DFT results

| compound | space group | case | theory | remark | result |
|---|---|---|---|---|---|
| LaIr2Zn3 | P6/mmm | - | r²SCAN | - | La-5d N(E_F) per eV per La atom 0.49; La-4f N(E_F) per eV per La atom 0.055; Ir-5d N(E_F) per eV per Ir atom 0.36; Zn-3d N(E_F) per eV per Zn atom 0.015 |
| Mg3Rh2PtIn3 | P-62m | - | r²SCAN | - | real permittivity ε′ at 633 nm -1.4; imaginary part of the dielectric function at 633 nm 12 |
| TiNb2Mo6 | P-1 | - | r²SCAN | - | maximum ρλ over the transport axes 11.5 ×10⁻¹⁶ Ω m² |
| Sr2Rh4AgSn3 | P-4m2 | - | r²SCAN | - | density of states at the Fermi energy 0.40 per eV per atom |
| RbGeVBr6 | P312 | - | r2SCAN with spin–orbit coupling | - | magnetic anisotropy constant K 0.25 MJ/m³; E_MAE 0.47 meV per magnetic atom; spin magnetization 0.08 T |
| Nb2Ni | I4/mcm | - | r²SCAN | - | elastic constant C11 294 GPa; elastic constant C12 176 GPa; elastic constant C13 140 GPa; elastic constant C33 326 GPa; elastic constant C44 70.2 GPa; elastic constant C66 45.5 GPa |
| double perovskite Ca2ScSbO6 | - | - | r²SCAN | - | bulk modulus B_0 163 GPa |
| Cu4AgAl5 | P4/mmm | under uniaxial strain of -2.4% in the [110] direction | PBEsol | doubtful: the k-mesh, or the interpolation on it, may be too coarse | strain energy 2.945 meV atom⁻¹; tension-positive uniaxial stress -2.451 GPa |
| TiV5 | P-1 | - | r²SCAN | - | bulk modulus B_0 143 GPa |
| CuUF6 | P-1 | - | r2SCAN+U | - | total magnetic moment per atom 0.12 μB per atom |
| Sr2Pt4GeSi3 | P-4m2 | - | r²SCAN | - | optical absorption per unit volume of a small spherical particle in water between 400 and 700 nm 30 μm²/μm³; optical absorption per unit volume of a small spherical particle in water between 700 and 1350 nm 4.5 μm²/μm³ |
| KCuS | Cmcm | - | PBEsol | - | highest zone-center phonon frequency of the computed cell 324.4 cm⁻¹ |